Simulation summary

At the r2SCAN meta-GGA level, hexagonal BaZnGe [#194] shows a Drude plasma frequency in the a direction of 2.1 eV and a ħω_p,c of 1.1 eV.
According to r2SCAN meta-GGA, hexagonal Li4Ba [#194] has a plasma frequency of 2.7 eV, a Fermi velocity vF (rms) of 0.38 ×10⁶ m/s, a DOS at EF summed over both spin channels of 0.59 per eV per atom, an Eliashberg coupling constant λ of 0.31, a transport e-ph coupling strength (λtr) of 0.32 and a phonon energy at 50% of the integrated transport EPC strength λtr of 17 meV.
According to PBEsol+SOC, L12 TaRh3 has a plasma frequency of 5.5 eV, a Fermi velocity vF (rms) of 0.58 ×10⁶ m/s, a ħω_ln of 21 meV, an α²F(ω)/ω-weighted RMS phonon energy of 22 meV, a product λ⟨ω²⟩ of electron-phonon coupling strength and mean-square phonon energy of 110 meV² and a median phonon energy weighted by α²F(ω)/ω of 23 meV.
At the r2SCAN meta-GGA level, tetragonal LaIn2Ge [#99] shows a plasma frequency of 3.7 eV, a Fermi velocity vF (rms) of 0.68 ×10⁶ m/s, a ħω_ln of 11 meV, an α²F(ω)/ω-weighted RMS phonon energy of 13 meV, a product λ⟨ω²⟩ of electron-phonon coupling strength and mean-square phonon energy of 56 meV² and a median phonon energy weighted by α²F(ω)/ω of 12 meV.
At the DFT (PBEsol) level, Ca3Rh2Ga3 [Pnma] shows a Drude plasma frequency in the a direction of 2.4 eV, a Drude plasma frequency along b of 1.8 eV and a ħω_p,c of 1.5 eV.
According to DFT (PBEsol), trigonal Mn2Co3Ge [#164] has an ωp for majority-spin electrons of 2.8 eV, a majority-spin DOS at EF of 0.42 per eV per atom, an electron-phonon coupling strength in the majority-spin channel of 0.21 and a spin-resolved λtr for the majority channel of 0.21.
At the r2SCAN meta-GGA level, orthorhombic LuNiGe2 [#63] shows a plasma frequency of 4.8 eV, a Fermi velocity vF (rms) of 0.64 ×10⁶ m/s, a ħω_ln of 12 meV, an α²F(ω)/ω-weighted RMS phonon energy of 16 meV, a product λ⟨ω²⟩ of electron-phonon coupling strength and mean-square phonon energy of 120 meV² and a median phonon energy weighted by α²F(ω)/ω of 12 meV.
At the r2SCAN meta-GGA level, orthorhombic Sc2Zn5Al [#38] shows a Drude plasma frequency in the a direction of 4.8 eV, a Drude plasma frequency along b of 4.2 eV and a ħω_p,c of 4.9 eV.
At the r2SCAN meta-GGA level, Ta3AlC2 MAX phase shows a plasma frequency of 1.7 eV, a Fermi velocity vF (rms) of 0.48 ×10⁶ m/s, a DOS at EF summed over both spin channels of 0.06 per eV per atom, an Eliashberg coupling constant λ of 0.08, a transport e-ph coupling strength (λtr) of 0.07 and a phonon energy at 50% of the integrated transport EPC strength λtr of 18 meV.